r²SCAN+rVV10 gives C<sub>14</sub>H<sub>26</sub>N<sub>2</sub>O<sub>8</sub> (C2, monoclinic) an effective mass of electrons of 9.20 m0.
r²SCAN predicts that AuPO<sub>4</sub> (C2/c, monoclinic) has an average on-site harmonic force constant for gold of 498 N/m, an average on-site harmonic force constant for phosphorus of 924 N/m and an average on-site harmonic force constant for oxygen of 357 N/m.
GGA-PBEsol predicts that a neutral Rh<sub>i</sub> center in Rh<sub>6</sub>SrSiAs<sub>3</sub> (P-6m2, hexagonal) (33-atom supercell, referenced to the pure elements) has an E<sub>f</sub> of 4.27 eV.
PET-MAD-S 1.6 (machine-learned potential) gives Mn<sub>4</sub>WNb (P-3m1, trigonal) a cell volume per atom of 12.5 Å3/atom.
r²SCAN gives CuZrMg<sub>2</sub> (P4mm, tetragonal) a real part of the relative permittivity at 633 nm of 1.2 and an absorptive part ε<sub>2</sub> of the complex permittivity for 633 nm light of 19.
HSE06 predicts that the (101) facet of Hg<sub>2</sub>SiS<sub>4</sub> (I-42m, tetragonal) (10.1 Å thick) has a calculated E<sub>gap</sub> of 2.71 eV.
vdW-DF3-opt2 predicts that RbCsH<sub>2</sub>Cl<sub>4</sub> (I422, tetragonal) has a modulus of rigidity (Hill average) of 6.08 GPa, a polycrystalline Young's modulus (Hill) of 16.12 GPa, an elastic stiffness coefficient c<sub>11</sub> of 23.96 GPa, an elastic stiffness coefficient c<sub>12</sub> of 14.81 GPa and an elastic stiffness coefficient c<sub>13</sub> of 10.87 GPa.
r²SCAN gives ordered Ag<sub>3</sub>Ga<sub>0.5</sub>Al<sub>0.5</sub> (R-3, rhombohedral) a L* of 89, an a* coordinate in CIELAB color space of 0.00, a b* of 4 and a colour coordinate C* (CIELAB) of 4.
r²SCAN gives GaLiB<sub>2</sub>O<sub>5</sub> (Ima2, orthorhombic) a cell volume per atom of 8.6 Å3/atom.
r²SCAN predicts that ZnPdY<sub>4</sub> (F-43m, cubic) has a real part of the relative permittivity at 633 nm of -1.8 and an absorptive part ε<sub>2</sub> of the complex permittivity for 633 nm light of 19.
r²SCAN+U gives CrVO4-type TiPO<sub>4</sub> a F<sub>vib</sub>(50 K) of 94 meV/atom, a F<sub>vib</sub>(100 K) of 93 meV/atom, a F<sub>vib</sub>(200 K) of 88 meV/atom, a F<sub>vib</sub>(298 K) of 76 meV/atom, a F<sub>vib</sub>(600 K) of 10 meV/atom and a F<sub>vib</sub>(1000 K) of -129 meV/atom.
r²SCAN gives Ni<sub>15</sub>Mg<sub>2</sub>La<sub>2</sub> (R-3m, rhombohedral) a La 5d projected DOS at the Fermi level (states/eV per La atom) of 0.33, a La 4f projected DOS at the Fermi level (states/eV per La atom) of 0.051 and a Ni 3d projected DOS at the Fermi level (states/eV per Ni atom) of 0.85.
r²SCAN gives the (110) facet of NiVGe (Pnma, orthorhombic) (9.3 Å thick) a workfunction of 4.32 eV.
r²SCAN predicts that WNb<sub>4</sub>Ge<sub>3</sub> (I4/mcm, tetragonal) has a ρλ figure of merit along the worst transport axis of 21.0 ×10⁻¹⁶ Ω m².
r²SCAN+rVV10 predicts that the (10-1) facet of monoclinic VTe<sub>2</sub> (Te-terminated, with V beneath) has a magnetization integrated within the sphere around each topmost V atom of 1.25 μ_B.
r²SCAN predicts that a neutral V<sub>O</sub> center (site 2 of 3) in BaO<sub>6</sub>Br<sub>2</sub> (C2/c, monoclinic) (36-atom simulation cell) has a calculated width of the largest electronic gap close to E<sub>F</sub> of 3.067 eV and a calculated HOMO-LUMO gap of 3.067 eV.
HSE06+D3(BJ) predicts that C<sub>3</sub>H<sub>6</sub>N<sub>10</sub>Se<sub>3</sub> (P1, triclinic) (pressure: 2 GPa) has a calculated minimum vertical band gap of 1.001 eV.
r²SCAN predicts that CuGe<sub>2</sub>P<sub>3</sub> (Cc, monoclinic) (for T = 300 K) has a phonon thermal conductivity in the a direction inside one 100 nm grain of 12 W m-1 K-1, an intragrain lattice thermal conductivity along b for a grain size of 100 nm of 11 W m-1 K-1 and an intragrain lattice thermal conductivity along c for a grain size of 100 nm of 12 W m-1 K-1.
r²SCAN gives LaScZn2In2 (P3m1) a mean atoms-in-molecules (AIM) charge on La of 1.37 e, a mean atoms-in-molecules (AIM) charge on Sc of 1.47 e, a mean atoms-in-molecules (AIM) charge on Zn of -0.60 e and a mean atoms-in-molecules (AIM) charge on In of -0.82 e.
r²SCAN gives GaPt<sub>4</sub>Sr<sub>2</sub>Sb<sub>3</sub> (P-4m2, tetragonal) a reflectance at 450 nm of 41 %, a reflectance at 550 nm of 52 %, a reflectance at 633 nm of 54 % and a reflectance at 650 nm of 56 %.
r²SCAN predicts that Hf3CoPd2Al3 (P-62m) has a Hf-site V<sub>zz</sub> of 5.06 ×10²¹ V/m², an asymmetry parameter η of the Hf EFG tensor of 0.36, a Hf NQCC (absolute value) of 413 MHz, a position of the highest-frequency peak in the hafnium NQR spectrum of 87.2 MHz, a Co-site V<sub>zz</sub> of 4.05 ×10²¹ V/m² and an asymmetry parameter η of the Co EFG tensor of 0.00.
HSE06, as a correction to r²SCAN gives the (0001) facet of Sc<sub>2</sub>AgLiO<sub>4</sub> (P-3m1, trigonal) (against: InP) a surface IP (HSE06) of 4.57 eV and an E<sub>vac</sub> − E<sub>C</sub> (HSE06) of 0.37 eV.
In experiments on unstrained Si (Fd-3m), the hole mass is 0.49 m_e (300 K). GFN1-xTB (tight binding) gives Si (C2/m) (+2.4% biaxial strain in the (010) plane) a hole eff. mass (directional harmonic avg.) of 0.378 m0, an E<sub>strained</sub> − E<sub>unstrained</sub> of 11.65 meV/atom and an average in-plane stress (σ<sub>xx</sub> + σ<sub>yy</sub>)/2 (tensile > 0) of 3.239 GPa.
r²SCAN+rVV10 with HSE06 band edges predicts that P6/mmm Li3N(10-10) on Fd-3m Si(110) has a valence band lineup (Li<sub>3</sub>N measured from Si) of -0.137 eV and a conduction band lineup (Li<sub>3</sub>N measured from Si) of 0.754 eV.